Calculated properties

With DFT (r2SCAN), we obtain for Ca2AlF8 [C2/m] a hull distance of 61 meV per atom, a cohesive energy per atom of 5.01 eV per atom and a density ρ of 3.11 g/cm^3. With r2SCAN+U, we obtain for Ba2AmMoO6 [C2/m] (remark: Two compounds that might be among its lowest competing phases, AmMo5O8 (structure by analogy, space group P2_1/c, with 56 atoms in its primitive cell) and Am4Mo4O11 (structure by analogy, space group Pbam, with 76 atoms in its primitive cell), went uncalculated, so the energy above the hull may be too low) a hull distance of 11 meV per atom. Calculations on RbHg2BSe4 [I222] with r2SCAN+rVV10 yield a hull distance of 26 meV per atom, a cohesive energy per atom of 2.92 eV per atom, a density ρ of 6.36 g/cm^3 and a ΔEf with SOC of -0.498 eV per atom. With DFT (r2SCAN), we obtain for Ca2MnN2 [C2/m] a hull distance of 25 meV per atom, a cohesive energy per atom of 4.34 eV per atom and a density ρ of 3.48 g/cm^3. With r2SCAN+U+rVV10, we obtain for CuFeBr4 [C2221] a hull distance of 87 meV per atom and a density ρ of 4.29 g/cm^3. With DFT (r2SCAN), we obtain for Ca3Gd4O9 [R3] a hull distance of 143 meV per atom, a cohesive energy per atom of 6.38 eV per atom and a density ρ of 5.92 g/cm^3. Calculations on CsNbS3 [P21/m] with r2SCAN+rVV10 yield a hull distance of 8 meV per atom, a cohesive energy per atom of 4.68 eV per atom and a density ρ of 3.71 g/cm^3. Calculations on Rb2Al2V2O9 [P-1] with DFT (r2SCAN) yield a hull distance of 31 meV per atom, a cohesive energy per atom of 5.67 eV per atom and a density ρ of 3.11 g/cm^3. With r2SCAN+rVV10, we obtain for PaGeSe3 [Pmc21] a hull distance of 90 meV per atom, a cohesive energy per atom of 4.81 eV per atom, a density ρ of 6.28 g/cm^3 and a ΔEf with SOC of -1.009 eV per atom. Calculations on Na3Tl3VI8 [R-3m] with r2SCAN+U+rVV10 yield a hull distance of 42 meV per atom, a density ρ of 5.04 g/cm^3 and a ΔEf with SOC of -0.950 eV per atom. With r2SCAN+rVV10, we obtain for Tl4PoSe4 [C2/m] a hull distance of 0.0 meV per atom, a cohesive energy per atom of 2.90 eV per atom, a density ρ of 8.35 g/cm^3 and a ΔEf with SOC of -0.301 eV per atom. With r2SCAN+rVV10, we obtain for CsScInCl6 [P312] a hull distance of 118 meV per atom, a cohesive energy per atom of 3.74 eV per atom and a density ρ of 2.75 g/cm^3. With r2SCAN+rVV10, we obtain for Rb2NbI5Br [I4mm] a hull distance of 4 meV per atom, a cohesive energy per atom of 3.08 eV per atom, a density ρ of 4.57 g/cm^3 and a ΔEf with SOC of -1.159 eV per atom. Calculations on K2PbCl8 [C2/m] with r2SCAN+rVV10 yield a hull distance of 64 meV per atom, a cohesive energy per atom of 2.69 eV per atom, a density ρ of 2.67 g/cm^3 and a ΔEf with SOC of -1.261 eV per atom. With r2SCAN+rVV10, we obtain for CsIn2I3 [C2/c] a hull distance of 78 meV per atom, a cohesive energy per atom of 2.61 eV per atom, a density ρ of 4.47 g/cm^3 and a ΔEf with SOC of -0.856 eV per atom. With r2SCAN+rVV10, we obtain for Na3YSc2Te6 [C2/m] a hull distance of 5 meV per atom, a cohesive energy per atom of 4.06 eV per atom, a density ρ of 4.78 g/cm^3 and a ΔEf with SOC of -1.452 eV per atom. With r2SCAN+rVV10, we obtain for Rb2NiAs2 [Cmcm] a hull distance of 0.0 meV per atom, a cohesive energy per atom of 3.06 eV per atom and a density ρ of 4.48 g/cm^3. Calculations on C10H8Hg2N6S4 [C2/c] with r2SCAN+rVV10 yield a hull distance of 285 meV per atom, a cohesive energy per atom of 4.51 eV per atom, a density ρ of 2.97 g/cm^3 and a ΔEf with SOC of 0.100 eV per atom. With DFT (r2SCAN), we obtain for Ba7SiN6 [Pbcn] a hull distance of 43 meV per atom, a cohesive energy per atom of 4.20 eV per atom and a density ρ of 5.91 g/cm^3. With r2SCAN+U, we obtain for MgCr3O(PO4)3 [P21/m] a hull distance of 66 meV per atom and a density ρ of 3.49 g/cm^3. Calculations on BaZnGeO4 [P63] with DFT (r2SCAN) yield a hull distance of 17 meV per atom, a cohesive energy per atom of 4.94 eV per atom and a density ρ of 5.07 g/cm^3. Calculations on Ta3SeI3Br4 [P3m1] with r2SCAN+rVV10 yield a hull distance of 17 meV per atom, a cohesive energy per atom of 4.31 eV per atom, a density ρ of 7.10 g/cm^3 and a ΔEf with SOC of -0.845 eV per atom. Calculations on Mg4ZnSe5 [R3m] with r2SCAN+rVV10 yield a hull distance of 30 meV per atom, a cohesive energy per atom of 3.56 eV per atom and a density ρ of 3.66 g/cm^3. Calculations on Cs2LiLuSb2 [Ibam] with r2SCAN+rVV10 yield a hull distance of 0.0 meV per atom, a cohesive energy per atom of 3.10 eV per atom, a density ρ of 5.05 g/cm^3 and a ΔEf with SOC of -0.873 eV per atom.